Simulation summary

| Formula | Symmetry | System | experimental value | Method | Remark | Result |
|---|---|---|---|---|---|---|
| orthorhombic NbTa2Ti5 | Fmm2 | - | - | r2SCAN | - | E_hull 99 meV atom⁻¹; cohesive energy Ec 5.62 eV per atom; density of states at the Fermi level 1.20 per eV per atom; bare electronic specific heat coefficient γ 22.56 mJ/(mol K²); mass density 8.23 g/cm³; formation energy per atom including spin-orbit coupling 0.092 eV per atom |
| amorphous ZrO2-doped HfO2 (10 mol% ZrO2) | - | - | - | r2SCAN+rVV10 | a learned potential made the glass | phonon entropy Sph (T = 300 K) 2.44 k_B per atom; vibrational zero-point energy 67.5 meV atom⁻¹ |
| TiPt2CoGe2 | P-6m2 | at 3 GPa | - | PBEsol+DMFT | - | Sommerfeld constant 22.872 mJ/(mol K²) |
| rutile vanadium dioxide (VO2) | - | - | - | PBEsol+DMFT | - | Sommerfeld constant 20.502 mJ/(mol K²) |
| orthorhombic Nb3Ag2TeSe6 | Amm2 | - | - | r2SCAN | - | E_hull 33 meV atom⁻¹; cohesive energy Ec 4.29 eV per atom; density of states at the Fermi level 0.36 per eV per atom; bare electronic specific heat coefficient γ 10.1 mJ/(mol K²); mass density 6.76 g/cm³; formation energy per atom including spin-orbit coupling -0.745 eV per atom |
| orthorhombic Ga5Co2La | Immm | - | - | PBEsol+DMFT | - | Sommerfeld constant 12.904 mJ/(mol K²) |
| tetragonal AlGa2ZnLa | I-4m2 | - | - | r2SCAN | - | E_hull 0.0 meV atom⁻¹; cohesive energy Ec 3.51 eV per atom; density of states at the Fermi level 0.29 per eV per atom; bare electronic specific heat coefficient γ 3.45 mJ/(mol K²); mass density 6.20 g/cm³ |
| rhombohedral Zn2Mg9As4Te5 | R-3m | - | - | r2SCAN+rVV10, harmonic | - | high-to-low edge ratio of the lowest-lying vibrational band gap at the r2SCAN level (1 if no gap opens) 1; zero-point energy (r2SCAN) 28.9 meV atom⁻¹; vib. entropy (298 K, r2SCAN) 714 J/(mol K) |
| orthorhombic Pd3TiZr2 | Imma | - | - | r2SCAN | - | E_hull 81 meV atom⁻¹; cohesive energy Ec 5.30 eV per atom; density of states at the Fermi level 0.80 per eV per atom; bare electronic specific heat coefficient γ 11.34 mJ/(mol K²); mass density 8.72 g/cm³ |
| rhombohedral Nb2CSe2 | R-3m | - | - | PBEsol+DMFT | - | Sommerfeld constant 2.840 mJ/(mol K²) |
| Mo61Cu23Al16 glass (at.%) | - | - | - | r2SCAN | a learned potential made the glass; some cells are partly ordered | density of states at the Fermi level 0.63 per eV per atom; band-structure Sommerfeld coefficient γ_band 1.8 ×10⁻⁴ k_B/K per atom |
| BaMgZn2Al | I4mm | - | - | r2SCAN | - | E_hull 96 meV atom⁻¹; cohesive energy Ec 2.20 eV per atom; density of states at the Fermi level 0.60 per eV per atom; bare electronic specific heat coefficient γ 7.00 mJ/(mol K²); mass density 4.30 g/cm³ |
| marcasite-type cobalt diselenide (CoSe2) | - | - | density = 7.22 g/cm³ (hastite, calculated from X-ray cell); CoSe2 (phase not stated): Sommerfeld coefficient = 11.01 mJ/(mol K²) (polycrystal) | r2SCAN | - | E_hull 0.0 meV atom⁻¹; cohesive energy Ec 3.60 eV per atom; density of states at the Fermi level 0.29 per eV per atom; bare electronic specific heat coefficient γ 2.04 mJ/(mol K²); mass density 6.90 g/cm³ |
| monoclinic SnHf3O8 | C2/c | - | - | a learned potential, harmonic, at constant volume, on a structure that the potential relaxed and DFT didn't | - | harmonic heat capacity at 298 K by a learned potential 224 J/(mol K) |
| HfTiCAs | P63mc | - | - | r2SCAN | - | E_hull 44 meV atom⁻¹; cohesive energy Ec 6.41 eV per atom; density of states at the Fermi level 0.62 per eV per atom; bare electronic specific heat coefficient γ 5.84 mJ/(mol K²); mass density 8.91 g/cm³; formation energy per atom including spin-orbit coupling -1.031 eV per atom |
| tetragonal Zr3HfO8 | I-42m | - | - | r2SCAN | - | heat capacity Cv at 50 K 34 J/(mol K); heat capacity Cv at 100 K 91 J/(mol K); heat capacity Cv at 200 K 178 J/(mol K); heat capacity Cv at 298 K 227 J/(mol K); heat capacity Cv at 600 K 276 J/(mol K); heat capacity Cv at 1000 K 290 J/(mol K) |